Within DFT-LDA, Nb2VIr5 [Amm2] is found to have a magnetic moment per formula unit of 0.00 μB. Within HSEsol, Pt2Cu3Ni3 [Fmmm] (remark: another spin order may be lower) is found to have a magnetic moment per formula unit of 3.46 μB. CoSn3(PO4)4 [Pm] was studied in r2SCAN+U, where its magnetic moment per formula unit equals 0.00 μB. Within r2SCAN meta-GGA, Fe3Pt4Ni2 [C2/m] is found to have a magnetic moment per formula unit of 12.53 μB. Within HSE06 hybrid DFT, Co3PdMn4 [Im-3m] (remark: another spin order may be lower) is found to have a magnetic moment per formula unit of 21.94 μB. Within r2SCAN+rVV10, LiTlS [P4/nmm] is found to have a magnetic moment per formula unit of 0.00 μB. Within r2SCAN meta-GGA, BaPb2(SO4)3 [P1] is found to have a magnetic moment per formula unit of 0.00 μB. Within AM05, Sr2ZrFeO6 [Fm-3m] (remark: other calculations of this phase find no net moment) is found to have a magnetic moment per formula unit of 2.0 μB. Within r2SCAN meta-GGA, PbTi12Ge11O48 [Cmmm] is found to have a magnetic moment per formula unit of 0.00 μB. Within r2SCAN+rVV10, Ni2Pd2Cu [Cmcm] (remark: another spin order may be lower) is found to have a magnetic moment per formula unit of 2.08 μB. Within r2SCAN meta-GGA, RbBaHf6N9 [P312] is found to have a magnetic moment per formula unit of 0.00 μB. Within r2SCAN+SOC, FeMn4 [I4/m] is found to have a magnetic moment per formula unit of 0.00 μB. Within r2SCAN meta-GGA, MgAuP [F-43m] is found to have a magnetic moment per formula unit of 0.00 μB. Within r2SCAN meta-GGA, 1T-MnSe2 is found to have a magnetic moment per formula unit of 3.03 μB. VC [P-6m2] was studied in TASK (remark: another spin order may be lower), where its magnetic moment per formula unit equals 0.9 μB. TiNF [Pbcm] was studied in r2SCAN meta-GGA, where its magnetic moment per formula unit equals 0.00 μB.